First-principles data

[DD-r2SCANH with spin-orbit coupling] CsO8PSb2 (C2/m, No. 12): bandgap difference (lowest direct − fundamental, DD-r2SCANH) = 0.16 eV